At the r2SCAN level, Na2AcLuTe4 in P2/m shows a unit-cell volume of 272.2 Å³, a number of atoms in the cell of 8 and a volume per atom of 34.02 Å³.

According to r²SCAN+U, Pb$_{2}$MgFeO$_{6}$ in R3 has a unit cell volume (hexagonal axes, Z = 3) of 369.6 Å³.

At the SevenNet-l3i5 (machine-learned potential) level, BaBeAsH in P3m1 shows a unit-cell volume of 77.55 Å³ and a number of formula units Z of 1.

According to r2SCAN, KAlSe$_{2}$ in I4/mcm has a unit-cell volume (16 atoms) of 419.0 Å³.

At the r2SCAN level, AgBSe$_{2}$ in I$\bar{4}$2d shows a volume of the unit cell of 305.7 Å³ and a number of formula units Z of 4.

At the r²SCAN+U level, Fe$_{3}$Al$_{2}$Si$_{3}$O$_{12}$ in Cc shows a unit-cell volume of 1536 Å³, a number of atoms in the cell of 160 and a volume per atom of 9.600 Å³.

According to PET-OMAD-S (machine-learned potential), B7N2P3As2 in R3m has a cell volume (hexagonal axes, Z = 3) of 443.0 Å³.

At the rigid-ion Morse (force field) level, TiO2 in P3121 shows a volume of the conventional unit cell (Z = 3) of 172.7 Å³.

At the r2SCAN level, Ra$_{3}$As$_{2}$S$_{8}$ in C2/c shows a volume of the unit cell of 1506 Å³ and a number of atoms in the cell of 52.

At the r2SCAN level, Ta$_{2}$RuN$_{3}$ in P3 shows a unit cell volume (12 atoms) of 135.6 Å³.

At the r2SCAN level, Sr$_{2}$Pt$_{3}$O$_{8}$ in C2/m shows a cell volume V (26 atoms) of 367.6 Å³ and a volume per atom of 14.14 Å³.

According to MACE-MPA-0 (machine-learned potential), MgLaPd$_{2}$Ge in I$\bar{4}$m2 has a unit cell volume of 206.1 Å³ and a number of atoms in the cell of 10.

According to HSE06, MgVO$_{3}$ in Cmcm has a unit cell volume (Z = 4) of 276.6 Å³.

At the r2SCAN level, Fe$_{3}$RhO$_{6}$ in R3 shows a volume of the unit cell (hexagonal axes, Z = 3) of 305.4 Å³.

At the HSE06 level, CsTl$_{4}$Al$_{5}$Ge$_{5}$O$_{20}$ in P$\bar{4}$ shows a volume of the unit cell (Z = 2) of 1326 Å³ and a volume per atom of 18.94 Å³.

According to LDA, alpha-VIr in Cmmm has a conventional cell volume (8 atoms) of 105.0 Å³ and a volume per atom of 13.13 Å³.

At the MACE-MPA-0 (machine-learned potential) level, Rb$_{2}$TaMnF$_{6}$ in Fm$\bar{3}$m shows a unit cell volume of 713.9 Å³, a number of atoms in the cell of 40 and a volume per atom of 17.85 Å³.

At the r2SCAN level, ordered Si$_{0.5}$Sn$_{0.5}$ in P6$_{3}$mc shows a cell volume of 326.5 Å³ and a number of atoms in the cell of 12.

According to PET-OMat-S (machine-learned potential), Hf$_{2}$VTa$_{6}$C$_{6}$ in Immm has a conventional cell volume of 398.4 Å³, a number of formula units Z of 2 and a volume per atom of 13.28 Å³.

According to MACE-MPA-0 (machine-learned potential), Co$_{4}$HfZrSi$_{4}$ in C2/m has a cell volume V of 270.6 Å³ and a number of formula units Z of 2.

According to LDA, Ti$_{3}$Cu$_{2}$AgS$_{8}$ in R$\bar{3}$m has a conventional cell volume (hexagonal axes) of 721.9 Å³ and a number of formula units Z of 3.

At the HSE06 level, Rb$_{2}$InBiCl$_{6}$ in R3 shows a cell volume V (hexagonal axes, 30 atoms) of 1092 Å³ and a volume per atom of 36.39 Å³.

According to r²SCAN+U, Cr2VMoO6 in R3 has a volume of the conventional unit cell (hexagonal axes, 30 atoms) of 311.4 Å³.

According to r2SCAN, SrNi$_{5}$P$_{2}$ in Immm has a volume of the unit cell of 217.3 Å³ and a number of formula units Z of 2.

At the SevenNet-0 (machine-learned potential) level, ThPt$_{2}$Ge$_{2}$ in P4/nmm shows a volume of the unit cell (10 atoms) of 193.7 Å³.

At the r²SCAN+U level, Li$_{2}$FeO$_{3}$ in C2/m shows a cell volume V (24 atoms) of 201.4 Å³ and a volume per atom of 8.390 Å³.

According to LDA, CuGePSe in R3m has a unit cell volume (hexagonal axes, Z = 3) of 237.2 Å³.

At the r2SCAN level, NaCa$_{3}$Gd$_{4}$Ti$_{3}$Ta$_{4}$NbO$_{28}$ in P1 shows a cell volume V of 539.4 Å³ and a number of atoms in the cell of 44.

According to r2SCAN, LuBeAsTe in P3m1 has a unit cell volume of 90.32 Å³ and a number of formula units Z of 1.

According to optB86b-vdW, Li$_{2}$SeO$_{3}$ in C2/m has a cell volume (24 atoms) of 329.0 Å³ and a volume per atom of 13.71 Å³.

According to PET-OMat-S+D3(BJ) (machine-learned potential), ScClI$_{2}$ in C2/m has a cell volume (16 atoms) of 556.3 Å³ and a volume per atom of 34.77 Å³.

According to r2SCAN, Pt9CuAl2 in P4/mmm has a unit-cell volume (Z = 1) of 175.6 Å³ and a volume per atom of 14.63 Å³.